Computed values

When monoclinic calcium bismuth fluoride CaBiF<sub>5</sub> (#14) is calculated with r²SCAN shifted to the HSE06 gap+SOC, the refractive index at long wavelengths is 1.67, the electronic permittivity is 2.78, the refractive index at 589 nm is 1.69, the birefringence at long wavelengths is 0.054, the birefringence at 589 nm is 0.057 and the Abbe number is 43.

We ran r²SCAN on tetragonal Ca-Sc-Pd compound CaSc<sub>2</sub>Pd<sub>9</sub> (#123) and found that its absorption of a small sphere in water (400 to 700 nm) is 12 μm²/μm³ and its absorption of a small sphere in water (700 to 1350 nm) is 6.3 μm²/μm³.

We ran PBEsol+SOC on Ba2UCoO6 (Fm-3m) and found that its largest spin moment on one atom is 2.459 μB and its largest orbital moment on one atom, in size is 0.246 μB.

We ran r²SCAN+rVV10 with HSE06 band edges on a PtSb(10-10) contact to Cu<sub>2</sub>ZnSiTe<sub>4</sub>(001) (remark: this method failed a lab check: a barrier's change between two metals on one substrate) and found that its electron barrier is 0.73 eV and its hole barrier is 0.15 eV.

When cubic potassium thallium gallium fluoride KTl<sub>2</sub>GaF<sub>6</sub> (#225) is calculated with r²SCAN, the distance to the next valence band is 0.00 eV.

We ran HSE on rhombohedral potassium iridium sulfide KIrS<sub>2</sub> (#160) (+3% [0001] uniaxial strain) and found that its lowest optical phonon at the zone centre (negative if imaginary) is 93.14 cm⁻¹.

We ran vdW-DF-cx on tetragonal Co-Pt-Pd-Ni compound CoPtPdNi (100) (#119) (5.6 Å thick layer) and found that its work function is 5.0 eV.

We ran r²SCAN on hexagonal Mn-Au-Zn compound MnAuZn (#189) and found that its states at the Fermi level is 0.40 per eV per atom.

We ran r²SCAN on orthorhombic lanthanum gallium tin germanide LaGaSnGe (#47) and found that its elastic constant (C11) is 109 GPa, its elastic constant (C12) is 39.8 GPa, its elastic constant (C13) is 41.2 GPa, its elastic constant (C22) is 108 GPa, its elastic constant (C23) is 50.0 GPa and its elastic constant (C33) is 103 GPa.

We ran r²SCAN with HSE06 band edges on interstitial Cu in Sr4Cu2O7 (P21/c) (in equilibrium with the phases into which the crystal would decompose) (remark: further charges may be stable) and found that its formation energy with Fermi level at valence band top (charge +1) is 0.95 eV.

When orthorhombic magnesium nickel platinum oxide MgNiPt<sub>2</sub>O<sub>6</sub> (#65) (600 K) is calculated with r²SCAN+U, the lattice thermal conductivity (a) is 12 W/(m K), the lattice thermal conductivity (b) is 9.6 W/(m K) and the lattice thermal conductivity (c) is 17 W/(m K).

When a neutral Zn interstitial in LaZnF5 (C2/c) (28-atom cell) is calculated with HSE, the calculated widest gap near the Fermi level is 4.451 eV and the calculated gap between filled and empty levels is 4.451 eV.

We ran r²SCAN shifted to the HSE06 gap on CuTaSe3 (Pnma) and found that its refractive index at long wavelengths is 3.64, its electronic permittivity is 13.2, its refractive index at 589 nm is 3.20, its birefringence at long wavelengths is 0.825, its birefringence at 589 nm is 1.108 and its onset of direct absorption at 1 per μm is 0.85 eV.

We ran r²SCAN on rhombohedral KBrF<sub>2</sub> (#166) and found that its formation energy is -1.9 eV per atom.

When trigonal BaGaGeH (#156) is calculated with r²SCAN+SOC (remark: The undoped crystal's own electrons and holes change the coefficient by 10 μV/K or more up to 10¹⁸ per cm³ at 600 K and up to 10¹⁹ at 900 K, and the second set's often at heavier doping and lower temperature too. Those values, of which some even have their sign reversed, hang on the gap, and on giving electrons and holes the same relaxation time. r2SCAN usually makes a gap too narrow. HSE06 gives these bands a gap of 0.81 eV), the undoped Seebeck coefficient (300 K) is -669 μV/K, the undoped Seebeck coefficient (600 K) is -365 μV/K and the undoped Seebeck coefficient (900 K) is -265 μV/K.

We ran r²SCAN on cubic Ca-Pt-Ga compound Ca<sub>3</sub>Pt<sub>4</sub>Ga<sub>4</sub> (#217) and found that its colour CIELAB (L*) is 76, its colour CIELAB (a*) is 2, its colour CIELAB (b*) is 17 and its colour CIELAB (C*) is 17.

When interstitial N in Ca4Pd3Cu (Pmm2) is calculated with r²SCAN, the volume that one added N atom takes up is -4.6 Å³ and the change of the cell's net moment with one N atom added is 0.00 μB.

When Pt2AuGa2 (P4/mbm) is calculated with r²SCAN, the absorption of a small sphere in water (400 to 700 nm) is 14 μm²/μm³ and the absorption of a small sphere in water (700 to 1350 nm) is 5.3 μm²/μm³.

We ran PET-MAD-S 1.6 (machine-learned potential) on monoclinic strontium gallium germanide Sr<sub>2</sub>Ga<sub>2</sub>Ge (#12) and found that its volume is 27 Å³ per atom.

We ran r²SCAN on hexagonal silver scandium oxide AgScO<sub>2</sub> (#194) and found that its highest phonon frequency is 689 cm-1, its highest longitudinal phonon frequency at gamma is 689 cm-1, its mean phonon frequency is 313 cm-1, its Debye temperature of the mean phonon frequency is 601 K, its widest phonon gap is 0 cm-1 and its zero point energy is 58.2 meV/atom.

We ran r²SCAN+rVV10 on triclinic C<sub>13</sub>H<sub>9</sub>CuN<sub>3</sub>O<sub>3</sub>S<sub>2</sub> (#2) and found that its field gradient Vzz (Cu) is -9.93 ×10²¹ V/m², its field gradient's asymmetry (Cu) is 0.94, its quadrupole coupling size (Cu) is 52.8 MHz and its highest NQR line (Cu) is 30.0 MHz.

When layered LiRhO<sub>2</sub> is calculated with r²SCAN+SOC, the undoped Seebeck coefficient (a, 900 K) is -696 μV/K and the undoped Seebeck coefficient (c, 900 K) is -846 μV/K.

We ran r²SCAN on CaPdPt2O6 (Cmmm) and found that its hole mass (along c) is 0.60 m_e, its hole mass (along b) is 9.1 m_e and its hole mass (along a) is 16 m_e.

We ran r²SCAN on Sr2CaO3 (P-3m1) (at 300 K) and found that its lattice thermal conductivity is 7.5 W/(m K), its isotopically pure lattice thermal conductivity is 7.6 W/(m K), its lattice thermal conductivity in 100 nm grains is 4.9 W/(m K), its lattice thermal diffusivity is 3.3 mm²/s, its isochoric heat capacity is 2.28 MJ/(m³ K) and its heat capacity weighted anharmonic linewidth percent of frequency is 2.6.

We ran r²SCAN on trigonal Zn<sub>2</sub>SeS (#156) and found that its static dielectric constant is 9.

When monoclinic Bi<sub>2</sub>Ge<sub>2</sub>O<sub>7</sub> (#12) is calculated with MACE-MPA-0 (machine-learned potential), the lowest optical phonon at the zone centre (negative if imaginary) is 56.71 cm⁻¹.

When monoclinic Na<sub>2</sub>HoSbS<sub>4</sub> (#10) is calculated with r²SCAN shifted to the HSE06 gap, the refractive index at long wavelengths is 2.64, the electronic permittivity is 6.98, the refractive index at 589 nm is 2.93, the birefringence at long wavelengths is 0.264, the birefringence at 589 nm is 0.412 and the onset of direct absorption at 1 per μm is 2.37 eV.

When rhombohedral SnGeTe<sub>2</sub> (#160) (temperature: 300, bands: hse06, carriers: electrons, doping: 19) is calculated with AMSET without the carriers' screening of phonons (r²SCAN's bands fitted to HSE06's, without spin-orbit coupling), the mobility of electrons at 300 K by AMSET is 533 cm²/(V s), the mobility of electrons at 300 K by AMSET along the second-best axis is 435 cm²/(V s), the share of polar phonons in the pure crystal's scattering of electrons at 300 K is 79 %, the rate at which polar phonons scatter electrons in the pure crystal at 300 K is 14.1 per ps, the mobility with 10¹⁹ electrons per cm³ at 300 K by AMSET is 490 cm²/(V s) and the conductivity with 10¹⁹ electrons per cm³ at 300 K by AMSET is 785 S/cm.

When monoclinic cesium potassium technetium oxide Cs<sub>3</sub>KTc<sub>2</sub>O<sub>8</sub> (#12) is calculated with r²SCAN, the effective density of valence states at 300 K is 3.4e+20 per cm³ and the distance to the next valence band of its spin is 0.02 eV.

When Ag3I2F (Cmcm) is calculated with r²SCAN+rVV10, the energy above hull is 37 meV/atom, the cohesive energy is 2.77 eV/atom, the density is 6.44 g/cm³ and the formation energy with spin-orbit coupling is -0.543 eV/atom.

When tetragonal calcium palladium arsenide CaPdAs (#109) is calculated with r²SCAN, the colour CIELAB (L*) is 71, the colour CIELAB (a*) is -3, the colour CIELAB (b*) is 4 and the colour CIELAB (C*) is 5.

We ran r²SCAN on cubic nickel titanium telluride Ni<sub>3</sub>TiTe<sub>4</sub> (#215) and found that its states at the Fermi level is 0.79 per eV per atom.